First-principles data

* CsFeO$_{2}$ (Pnma): r²SCAN+U+rVV10 density 4.94 g/cm³
* Gd$_{6}$Tl$_{2}$BN (Fm$\bar{3}$m): DFT-r2SCAN density 9.20 g/cm³, energy above competing phases 60 meV/atom, cohesive energy 4.57 eV/atom, states at Fermi level 0.12 per eV per atom